Computed values

Q: What does r2SCAN+rVV10 give for C8H2ClIN2S2Se2 [Pc]?
A: The C–H nearest-neighbor distance is 1.08 Å, the C–N nearest-neighbor distance is 1.32 Å, the dNN(C–C) is 1.34 Å, the C–Cl nearest-neighbor distance is 1.71 Å, the C–S nearest-neighbor distance is 1.74 Å and the C–Se nearest-neighbor distance is 1.89 Å.

Q: What does DFT (r2SCAN) give for Al₄Ni₃ [Ia3̄d, No. 230]?
A: The bulk modulus is 154 GPa.

Task: estimate the r2SCAN+rVV10 result for C₁₈H₂₄FeN₁₄O₆ [R3̄, No. 148].
Answer: energy above the convex hull 291 meV per atom, cohesive energy 4.67 eV atom⁻¹ and density 1.67 g/cm³

Task: estimate the DFT (r2SCAN) result for SrMg9Pt2 [I41/amd].
Answer: real part of the dielectric function at 633 nm -15 and imaginary part of the dielectric constant at a wavelength of 633 nm 13

Q: What does DFT (r2SCAN) give for Rh₂CrO₆ [P4₂/mnm, No. 136]?
A: The saturation magnetic polarisation Js is 0.016 T and the spin polarization at EF is 7 %.

Q: What does DFT (r2SCAN) give for SnAuHgKTe₄ [C2, No. 5]?
A: The high-frequency dielectric constant ε∞ (r2SCAN) is 7.99.

Task: estimate the DFT (r2SCAN) result for Pt₂NdB [P6₂22, No. 180].
Answer: electric field gradient (EFG) Vzz at boron nuclei 0.95 ×10²¹ V/m², quadrupole asymmetry parameter for boron 0.49, unsigned quadrupole coupling constant (QCC) of B 0.932 MHz and highest NQR transition frequency for B 0.484 MHz

Task: estimate the r2SCAN+rVV10 with HSE06 band edges result for a F_Te center in ordered CuIn₀.₅Al₀.₅Te₂ [I4̄, No. 82] (in the growth that favours it most) (remark: further charges may be stable).
Answer: defect formation energy ΔHD,q (q = +1, EF = EV) 1.97 eV and defect formation energy ΔHD,q (q = -1, EF = EV) 3.02 eV

Q: What does r2SCAN + SOC give for Li₅NaBr₆ [C2/m, No. 12]?
A: The spin splitting of the valence band is 0.00 meV, the spin-splitting parameter α of the valence band is 0.00 eV Å, the energy separation of the spin-split conduction bands is 0.00 meV and the conduction band spin splitting parameter αc is 0.00 eV Å.

Q: What does DFT (r2SCAN) give for TaRu2Pt [P4/mmm]?
A: The quadrupole asymmetry parameter for tantalum is 0.00.

Q: What does r2SCAN+D4 give for Zr3TaSe8 [R-3m]?
A: The sliding energy barrier is 2.13 meV/Å^2 and the sliding energy barrier (higher value if there are two interlayer gaps) is 2.13 meV/Å^2.

Task: estimate the DFT (r2SCAN) result for Sc₃BaO₅ [Cmcm, No. 63].
Answer: E_form -3.44 eV atom⁻¹